Computed values

With r2SCAN+rVV10, we obtain for AgScO2(0001) [R-3m]/BeO(10-10) [P63mc], lattice match 2 a work of separation of 0.842 J/m², a shortest distance across of 2.19 Å and an interface dipole of 0.0784 eV.